Calculated properties

* Hf15WO32 (space group P1), (1-10) surface: r2SCAN surface energy 1.61 J/m2
* Cu4FeS4 (space group I-42m, tetragonal): r2SCAN largest atomic moment 3.21 μB, magnetisation 0.31 T, size of the spin polarisation at Fermi level 100 %, lead of parallel spins over the best other order 50 meV per magnetic atom
* Sr2FeGeN (space group P21/m): r2SCAN electrons per atom (filled shells, Fe 3d) 6.5, band centre from the Fermi level (filled shells, Fe 3d) -3.02 eV, electrons per atom (filled shells, Ge 4s) 1.7, band centre from the Fermi level (filled shells, Ge 4s) -8.33 eV, electrons per atom (filled shells, Ge 4p) 3.9, band centre from the Fermi level (filled shells, Ge 4p) -1.81 eV
* ScSiSe3 (space group R-3): r2SCAN+rVV10 bulk over shear modulus 1.59, longitudinal sound speed 3.75 km/s, transverse sound speed 2.19 km/s, mean sound speed 2.43 km/s, Debye temperature 250 K, minimum lattice thermal conductivity 0.54 W/(m K)
* K4PdP2S8 (space group P-1, triclinic): PBEsol lowest optical phonon at the zone centre (negative if imaginary) 42.72 cm⁻¹
* Ti2W2Co2CuPt (space group Fmmm, orthorhombic): SevenNet-l3i5 (machine-learned potential) (remark: doubtful: it relaxed to a cell whose proportions differ from the given one's by over 8%) formation energy -0.23 eV/atom
* BaYCuTe3 (space group Cmcm, orthorhombic), missing tellurium atom, site 8f at 0 0.36 0.56, in the growth that favours it most: r2SCAN+rVV10 with HSE06 band edges (remark: further charges may be stable) formation energy with Fermi level at valence band top (charge +2) 1.50 eV, formation energy with Fermi level at valence band top (charge 0) 2.97 eV
* Mn2Co21B6 (space group Fm-3m), (100) surface, ending in half a plane of Mn over B: r2SCAN outer atoms move out from slab middle (Mn) -0.15 Å
* BaSrBi4 (space group Pm): r2SCAN+rVV10 mean Bader charge (Ba) 1.22 e, mean Bader charge (Sr) 1.37 e, mean Bader charge (Bi) -0.65 e
* BaCa4Zn2 (space group Cmmm, orthorhombic): r2SCAN electrons per atom (filled shells, Ba 5p) 6.0, band centre from the Fermi level (filled shells, Ba 5p) -14.22 eV, electrons per atom (filled shells, Zn 3d) 10, band centre from the Fermi level (filled shells, Zn 3d) -7.08 eV
* LiCd2GaTe4 (space group I-42m, tetragonal), at 1.5 GPa: r2SCAN lowest optical phonon at the zone centre (negative if imaginary) 39.97 cm⁻¹, mean electronic relative permittivity 7.020, long-wavelength refractive index (mean over directions) 2.650
* (001) ordered Cd0.8Hg0.2O surface (space group I4/m, tetragonal), 9.4 Å film: r2SCAN+rVV10 work function 5.08 eV
* Ni5Si (space group Cmmm, orthorhombic): PBEsol lowest optical phonon at the zone centre (negative if imaginary) 186.7 cm⁻¹
* SnTe (space group R-3m, rhombohedral), on the lattice of PtTe: r2SCAN+SOC density of states within about 0.2 eV of the Fermi level 0.182 states/eV per atom, mean Fermi velocity 7.408 10⁵ m/s
* L12 PdAu3 (space group Pm-3m): revPBE volume 17.6 Å³/atom
* BaS2O7 (space group P-1, triclinic): r2SCAN nearest neighbours (S–O) 1.44 Å, nearest neighbours (Ba–O) 2.62 Å
* Ba2Ag3InGe4 (space group P-4m2): r2SCAN electrons per atom (filled shells, In 5p) 2.1, band centre from the Fermi level (filled shells, In 5p) -3.95 eV, electrons per atom (filled shells, Ge 4s) 1.6, band centre from the Fermi level (filled shells, Ge 4s) -8.17 eV, electrons per atom (filled shells, Ge 4p) 3.3, band centre from the Fermi level (filled shells, Ge 4p) -2.44 eV
* MoMnP (space group P21/m): r2SCAN largest spin moment within a sphere 2.47 μB
* Ag2TlPO4 (space group I-42m): r2SCAN lowest optical phonon at the zone centre (negative if imaginary) 11.73 cm⁻¹
* InAs/AlSb0.875P0.125 heterostructure on Al0.8125Ga0.1875Sb(001): HSE06+SOC electron barrier from the first layer into the second 1.254 eV, hole barrier from the first layer into the second -0.118 eV, calculated first layer's gap 0.193 eV, calculated second layer's gap 1.329 eV
* Co24Pt5 (space group I-43m): r2SCAN electrons per atom (filled shells, Co 3d) 7.7, band centre from the Fermi level (filled shells, Co 3d) -2.97 eV, electrons per atom (filled shells, Pt 5d) 9.1, band centre from the Fermi level (filled shells, Pt 5d) -3.99 eV
* double perovskite La2CoTiO6: r2SCAN+U mean phonon frequency (La) 126 cm-1, mean phonon frequency (Co) 215 cm-1, mean phonon frequency (Ti) 319 cm-1, mean phonon frequency (O) 385 cm-1
* AgSbS2 (space group P21/m, monoclinic), Mössbauer hyperfine parameters of 121Sb: r2SCAN+rVV10 isomer shift against InSb (Sb) -5.40 mm/s, quadrupole coupling (Sb) 9.49 mm/s, field gradient Vzz (Sb) -21.6 ×10²¹ V/m², field gradient's asymmetry (Sb) 0.15
* Mg2IrSn (space group P63/mmc, hexagonal): r2SCAN states at the Fermi level per eV per atom of its element (Ir 5d) 0.44, states at the Fermi level per eV per atom of its element (Sn 5s) 0.036, states at the Fermi level per eV per atom of its element (Sn 5p) 0.52